Calculated properties

Crystal; Symmetry; Case; Method; Remark; Transition level above valence band (+1/-1) [eV]; Transition level below conduction band (+1/-1) [eV]
Ba3P6O6N8; P-3; F on O's site; HSE06 hybrid DFT; further charges may be stable; 2.89; 3.13
quartz (O2Si); P3_221, trigonal; H in an interstitial position neighboring Zr replacing Si; HSE06 hybrid DFT; -; 4.91; 2.87